formula, space group, system, method, remark, result
BaSrSTe, R3m, -, hybrid DFT (HSE06), -, average electron effective mass 0.39 m₀
Tl5Ca3Cl12, P-62m, -, r2SCAN+rVV10, -, R at λ = 450 nm 10 %; R at λ = 550 nm 8 %; R at λ = 633 nm 7 %; R at λ = 650 nm 8 %
Re (10-10)/SrAl4O7 (100) interface, -, -, r2SCAN+rVV10, -, shortest interatomic distance across the interface 2.11 angstrom; interfacial dipole 2.56 eV
Cs2Cu2P6O18·8H2O, P-1, -, r2SCAN+U, -, hull distance 27 meV per atom; crystal density 2.82 g cm⁻³
cubic RbCdF3, Pm-3m, -, MS-B86bl, -, average electron effective mass 0.45 m₀
NiPd4In, Cmmm, pressurized to 1.5 GPa, CHGNet 0.3.0 (machine-learned potential), -, mean atomic volume 15.4 Å³/atom
RuNi2Cu2Al5, P4/mmm, "(110) surface, 8.4 Å film", DFT (r2SCAN), -, surface energy σ 1.64 J/m2
ordered NbSe0.75S1.25, Cm, "Cm-type order, 58% pairs of dissimilar atoms", DFT (r2SCAN), doubtful: it includes the strain energy of another functional's geometry, formation energy per atom -1.10 eV/atom